Computed values

When sulvanite-type Cu₃TaTe₄ (temperature: 300, bands: hse06, carriers: holes, doping: 19) is calculated with AMSET without the carriers' screening of phonons (r²SCAN's bands fitted to HSE06's, with spin-orbit coupling), the hole mobility at 300 K (AMSET) is 625 cm² V⁻¹ s⁻¹, the AMSET hole mobility along the second-best axis at 300 K is 625 cm² V⁻¹ s⁻¹, the fraction of hole scattering due to polar phonons in the pure crystal at 300 K is 89 %, the Fröhlich scattering rate for holes in the pristine material at 300 K is 5.6 per ps, the AMSET carrier mobility at a p-type doping level of 10¹⁹ cm⁻³ and T = 300 K is 209 cm² V⁻¹ s⁻¹ and the AMSET electrical conductivity at 300 K for a hole concentration of 10¹⁹ cm⁻³ is 334 S/cm.